DFT results

MACE-MPA-0 (machine-learned potential) predicts that trigonal CaMg$_{2}$P$_{2}$O$_{8}$ (No. 147) has a lowest optical phonon at the zone centre (negative if imaginary) of 98.14 cm⁻¹.
HSE12s predicts that cubic Sr$_{2}$RuAlO$_{6}$ (No. 225) (+1.5% biaxial strain in the (001) plane, other dimensions held) (remark: not the ground state) has a lowest optical phonon at the zone centre (negative if imaginary) of 47.25 cm⁻¹.
hybrid DFT (HSE06) gives cubic Ti$_{3}$ZnC (No. 221) a lowest optical phonon at the zone centre (negative if imaginary) of 169.5 cm⁻¹.
SevenNet-0 (machine-learned potential) gives trigonal CsPbO$_{6}$I (No. 149) (on the lattice of CsGeO6I) a lowest optical phonon at the zone centre (negative if imaginary) of 28.85 cm⁻¹.
PET-OMat-S (machine-learned potential) gives MnCoNiAl (F-43m) a lowest optical phonon at the zone centre (negative if imaginary) of 211.3 cm⁻¹.
DFT (r2SCAN) gives Al2PAsO8 (Cmmm) (on the lattice of Al2PSbO8) a lowest optical phonon at the zone centre (negative if imaginary) of 204.4 cm⁻¹, a mean electronic relative permittivity of 3.775 and a long-wavelength refractive index (mean over directions) of 1.943.
hybrid DFT (HSE06) predicts that rhombohedral MgPbF$_{6}$ (No. 148) has a lowest optical phonon at the zone centre (negative if imaginary) of 83.17 cm⁻¹.
DFT (r2SCAN) predicts that tetragonal La$_{2}$Ru$_{2}$GeSi (No. 99) (at 4 GPa) has a lowest optical phonon at the zone centre (negative if imaginary) of 100.1 cm⁻¹.
DFT (PBEsol) predicts that monoclinic CoPt$_{2}$Ni (No. 10) (+1.2% biaxial strain in the (001) plane) has a lowest optical phonon at the zone centre (negative if imaginary) of 74.21 cm⁻¹.
PET-MAD-S 1.6 (machine-learned potential) gives BaAuZnGa2 (I-4m2) a lowest optical phonon at the zone centre (negative if imaginary) of 39.95 cm⁻¹.
DFT (PBEsol) gives hexagonal LaPtSn (No. 187) a lowest optical phonon at the zone centre (negative if imaginary) of 78.48 cm⁻¹.
MACE-MPA-0 (machine-learned potential) gives triclinic CrGeF$_{6}$ (No. 2) (on the lattice of CuGeF6) a lowest optical phonon at the zone centre (negative if imaginary) of 97.46 cm⁻¹.
DFT (LDA) predicts that cubic SrLaAgIn (No. 216) has a lowest optical phonon at the zone centre (negative if imaginary) of 58.09 cm⁻¹.
r²SCAN+rVV10 predicts that monoclinic Ca$_{2}$PbBr$_{6}$ (No. 12) has a lowest optical phonon at the zone centre (negative if imaginary) of 13.46 cm⁻¹.
DFT (r2SCAN) gives tetragonal NaScW$_{2}$O$_{8}$ (No. 82) a lowest optical phonon at the zone centre (negative if imaginary) of 87.90 cm⁻¹.
SevenNet-l3i5 (machine-learned potential) predicts that tetragonal ScZrInGa (No. 99) (remark: doubtful: it relaxed to a cell whose proportions differ from the given one's by over 8%) has a lowest optical phonon at the zone centre (negative if imaginary) of 80.53 cm⁻¹.
DFT (PBEsol) gives half-Heusler ZrNiGe (No. 216) (+1.5% biaxial strain in the (001) plane) a lowest optical phonon at the zone centre (negative if imaginary) of 203.6 cm⁻¹, a mean lattice thermal conductivity at 300 K of 17.64 W/(m K), a lattice thermal conductivity across the c axis at 300 K of 17.31 W/(m K), a lattice thermal conductivity along the c axis at 300 K of 18.30 W/(m K) and a mean lattice thermal conductivity at 300 K with a single isotope of each element of 20.30 W/(m K).
DFT (r2SCAN) gives orthorhombic AgCu$_{2}$PS$_{4}$ (No. 31) a lowest optical phonon at the zone centre (negative if imaginary) of 38.74 cm⁻¹, a mean electronic relative permittivity of 7.819 and a long-wavelength refractive index (mean over directions) of 2.796.
DFT (r2SCAN) predicts that tetragonal ordered In$_{0.4}$Al$_{0.6}$As (No. 119) (at 1 GPa) has a lowest optical phonon at the zone centre (negative if imaginary) of 50.20 cm⁻¹.
PET-OMat-S (machine-learned potential) predicts that tetragonal TaNi$_{6}$Sn (No. 123) (+2% biaxial strain in the (110) plane) has a lowest optical phonon at the zone centre (negative if imaginary) of 101.1 cm⁻¹.
DFT (r2SCAN) gives monoclinic BaAs$_{2}$ (No. 11) (on the lattice of CaAs2) a lowest optical phonon at the zone centre (negative if imaginary) of 83.51 cm⁻¹.
DFT (r2SCAN) gives trigonal Pt$_{9}$CdIn$_{2}$ (No. 164) a lowest optical phonon at the zone centre (negative if imaginary) of 61.87 cm⁻¹.
SevenNet-0+D3(BJ) (machine-learned potential) predicts that hexagonal ordered Mg$_{0.2}$Hg$_{0.8}$S (No. 186) has a lowest optical phonon at the zone centre (negative if imaginary) of 10.72 cm⁻¹.
DFT (PBEsol) gives tetragonal ScNb$_{4}$Cu (No. 123) a lowest optical phonon at the zone centre (negative if imaginary) of 47.92 cm⁻¹.
DFT (r2SCAN) predicts that TaFe2Ga (Fm-3m) has a lowest optical phonon at the zone centre (negative if imaginary) of 198.8 cm⁻¹.
DFT (PBEsol) predicts that tetragonal Cd$_{2}$AsCl (No. 122) has a lowest optical phonon at the zone centre (negative if imaginary) of 29.40 cm⁻¹.
DFT (PBEsol) gives LiO (P42/mnm) (at 5 GPa) a lowest optical phonon at the zone centre (negative if imaginary) of 37.18 cm⁻¹.
DFT (PBEsol) gives orthorhombic SnC$_{5}$Si$_{2}$ (No. 38) a lowest optical phonon at the zone centre (negative if imaginary) of 65.57 cm⁻¹.
DFT (PBEsol) gives tetragonal Zr$_{2}$Ti$_{2}$PbSn (No. 107) a lowest optical phonon at the zone centre (negative if imaginary) of 76.42 cm⁻¹.
r²SCAN+D3(BJ) predicts that triclinic Hg$_{3}$GeO$_{4}$ (No. 1) has a lowest optical phonon at the zone centre (negative if imaginary) of 45.82 cm⁻¹, a mean electronic relative permittivity of 5.083 and a long-wavelength refractive index (mean over directions) of 2.255.
DFT (r2SCAN) predicts that tetragonal AgTi$_{2}$As$_{3}$ (No. 115) has a lowest optical phonon at the zone centre (negative if imaginary) of 59.67 cm⁻¹.
DFT (PBEsol) predicts that orthorhombic ScZrNi$_{2}$ (No. 38) has a lowest optical phonon at the zone centre (negative if imaginary) of 143.8 cm⁻¹.